With DFT (r2SCAN), we obtain for CaMgPd6 (space group P4/mmm) a total magnetic moment per formula unit of 0.00 μB.

With DFT (r2SCAN), we obtain for Fr2OsF6 (space group P-3m1) a net moment per formula unit of 0.00 μB.

Calculations on CrW2Ni9 (space group P-3m1) with DFT (r2SCAN) (remark: another spin order may be lower) yield a net moment of 5.96 μB per formula unit.

With DFT (r2SCAN), we obtain for Ba2Au (space group Pnma) a net magnetic moment of 0.00 μB/formula unit.

With DFT (r2SCAN), we obtain for CoRu3 (space group P-6m2) a net magnetic moment of 1.66 μB per formula unit.

Calculations on TmAgSe2 (space group P-421m) with DFT (PBEsol) (remark: other calculations of this phase find no net moment) yield a total spin moment of 1.87 μB per formula unit.

Calculations on double perovskite Cs2NaYBr6 with r2SCAN+rVV10 yield a net magnetic moment per formula unit of 0.00 μB.

With DFT (r2SCAN), we obtain for MoN2 (space group Fd-3m) a net moment of 0.00 μB per formula unit.

Calculations on La2MgGeO6 (space group P2_1/c) with hybrid DFT (HSE06) yield a total spin moment of 0.00 μB/formula unit.

Calculations on PbMoO4 (space group P21/c) with r2SCAN+U yield a magnetic moment of 0.00 μB per formula unit.

With DFT (r2SCAN), we obtain for Y3VO6 (space group R-3) (remark: the magnetic order is undecided) a total spin moment of 2.0 μB/formula unit.

Calculations on YURh4B4C2 (space group Cmmm) with HSE12 (remark: another spin order may be lower) yield a net magnetic moment of 1.88 μB per formula unit.

With hybrid DFT (HSE06), we obtain for chalcopyrite ZnSiAs2 (space group I-42d) a magnetic moment of 0.00 μB/formula unit.

With DFT (r2SCAN), we obtain for Sm3Pd4As4 (space group Immm) (remark: 4f moments left out) a magnetic moment of 0.00 μB/formula unit.

With r2SCANh, we obtain for Na2PdH3 (space group Pmmm) a total magnetic moment of 0.04 μB per formula unit.

With r2SCAN+rVV10, we obtain for In4WO5 (space group P2_1/c) a total magnetic moment of 0.00 μB/formula unit.